First-principles data

β-Si3N4 (P6_3/m), pair made of a vacancy on the N sublattice and a vacancy on the Si sublattice; HSE06 (remark: v_N–v_Si(-4) may not be converged; at or just beyond a band edge in HSE06); ε(3-/4-) − E_v: 6.06 eV; E_c − ε(3-/4-): -0.29 eV
K2Cd(SeO3)2 (R-3m), Cl-on-O substitution; r2SCAN with HSE06 band edges; ε(1+/0) − E_v: 2.44 eV; E_c − ε(1+/0): 3.02 eV; ε(0/1-) − E_v: 3.46 eV; E_c − ε(0/1-): 2.00 eV
zinc-blende BN, pair made of a S-on-N substitution and a S-on-N substitution; PBE0; ε(2+/0) − E_v: 5.53 eV
HfSnSi2O7 (C2), In-on-Sn substitution; r2SCAN with HSE06 band edges; ε(1+/1-) − E_v: 2.30 eV; E_c − ε(1+/1-): 1.86 eV
Y2WO6 (P212121), N on O's site, site 4a at 0.18 0.64 0.82; r2SCAN with HSE06 band edges (remark: further charges may be stable); ε(0/1-) − E_v: 2.15 eV; E_c − ε(0/1-): 2.83 eV
Zn3Te2Se (Cc), Ni on Zn's site, site 4a at 0.0 0.24 0.52; r2SCAN+rVV10 with HSE06 band edges; ε(1+/0) − E_v: 0.02 eV; E_c − ε(1+/0): 2.21 eV; ε(0/1-) − E_v: 1.33 eV; E_c − ε(0/1-): 0.90 eV
rock-salt ScN (Fm-3m), Mg on Sc's site; HSE06; ε(0/1-) − E_v: 0.00 eV; E_c − ε(0/1-): 0.92 eV
BaSnF4 (P4/nmm), H interstitial; r2SCAN+rVV10 with HSE06 band edges; ε(1+/1-) − E_v: 2.66 eV; E_c − ε(1+/1-): 1.74 eV